Computed values

Calculations on RaY₂Si₂O₇F₂ [P1̄, no. 2] with DFT-r2SCAN yield a field gradient Vzz (Ra) of -28.6 ×10²¹ V/m² and a field gradient's asymmetry (Ra) of 0.89.
With DFT-r2SCAN, we obtain for VCoPt intermetallic [Cmcm, no. 63] a field gradient Vzz (V) of 1.89 ×10²¹ V/m², a quadrupole coupling size (V) of 2.38 MHz, a highest NQR line (V) of 0.510 MHz and a field gradient Vzz (Co) of 2.04 ×10²¹ V/m².
With r2SCAN+U+rVV10, we obtain for V2WBr12 [C2/m] a field gradient Vzz (V) of -8.25 ×10²¹ V/m², a field gradient's asymmetry (V) of 0.02, a quadrupole coupling size (V) of 10.4 MHz, a highest NQR line (V) of 2.22 MHz, a field gradient Vzz (W) of 0.52 ×10²¹ V/m² and a field gradient's asymmetry (W) of 0.11.
Calculations on Rb₂NaAsCl₆ [I4/m, no. 87] with r2SCAN+rVV10 yield a field gradient Vzz (Rb) of -1.87 ×10²¹ V/m², a field gradient's asymmetry (Rb) of 0.00, a quadrupole coupling size (Rb) of 6.05 MHz, a highest NQR line (Rb) of 3.02 MHz, a field gradient Vzz (Na) of 0.26 ×10²¹ V/m² and a field gradient's asymmetry (Na) of 0.00.
Calculations on HfZr₄Zn₃ intermetallic [P4/mmm, no. 123] with DFT-r2SCAN yield a field gradient Vzz (Hf) of 4.26 ×10²¹ V/m², a field gradient's asymmetry (Hf) of 0.00, a quadrupole coupling size (Hf) of 347 MHz and a highest NQR line (Hf) of 74.4 MHz.
Calculations on LiNbO₂F₂ [P2₁/c, no. 14] with DFT-r2SCAN yield a field gradient Vzz (Li) of 0.036 ×10²¹ V/m², a field gradient's asymmetry (Li) of 0.81, a quadrupole coupling size (Li) of 0.035 MHz, a highest NQR line (Li) of 0.019 MHz, a field gradient Vzz (Nb) of -5.11 ×10²¹ V/m² and a field gradient's asymmetry (Nb) of 0.55.
Calculations on Sr₂Cu₃Ga₅ intermetallic [Ibam, no. 72] with DFT-r2SCAN yield a field gradient Vzz (Sr) of 2.21 ×10²¹ V/m², a field gradient's asymmetry (Sr) of 0.12, a quadrupole coupling size (Sr) of 16.3 MHz and a highest NQR line (Sr) of 2.72 MHz.
Calculations on SrCa2RhIn [P4/mmm] with DFT-r2SCAN yield a field gradient Vzz (In) of -27.9 ×10²¹ V/m², a field gradient's asymmetry (In) of 0.00, a quadrupole coupling size (In) of 521 MHz and a highest NQR line (In) of 86.9 MHz.
Calculations on bismuth cadmium zirconium oxide (Bi₂CdZrO₆) [R3, no. 146] with DFT-r2SCAN yield a field gradient Vzz (Cd) of 7.96 ×10²¹ V/m², a field gradient's asymmetry (Cd) of 0.00, a field gradient Vzz (Zr) of 7.34 ×10²¹ V/m², a field gradient's asymmetry (Zr) of 0.00, a quadrupole coupling size (Zr) of 31.2 MHz and a highest NQR line (Zr) of 9.37 MHz.
With r2SCAN+rVV10, we obtain for C16H14F3NO3 [P-1] a field gradient Vzz (N) of -13.5 ×10²¹ V/m², a field gradient's asymmetry (N) of 0.66, a quadrupole coupling size (N) of 6.67 MHz and a highest NQR line (N) of 6.11 MHz.
With DFT-r2SCAN, we obtain for Mg₂Rh₂Al intermetallic [P4/mbm, no. 127] a field gradient Vzz (Mg) of 2.01 ×10²¹ V/m², a field gradient's asymmetry (Mg) of 0.93, a quadrupole coupling size (Mg) of 9.67 MHz, a highest NQR line (Mg) of 2.59 MHz, a field gradient Vzz (Rh) of 3.90 ×10²¹ V/m² and a field gradient's asymmetry (Rh) of 0.35.
Calculations on Ba₂SrBi₂ intermetallic [P3̄m1, no. 164] with r2SCAN+rVV10 yield a field gradient Vzz (Ba) of -1.78 ×10²¹ V/m², a field gradient's asymmetry (Ba) of 0.00, a quadrupole coupling size (Ba) of 10.2 MHz, a highest NQR line (Ba) of 5.08 MHz, a field gradient Vzz (Sr) of 3.40 ×10²¹ V/m² and a field gradient's asymmetry (Sr) of 0.00.